DFT results

crystal  space group  theory  total DOS at the Fermi energy [per eV per atom]
Co6H  C2/m, No. 12  DFT (r2SCAN)  0.62
Bi3HgMg2Rb3  Cmme, No. 67  r²SCAN+rVV10  0.00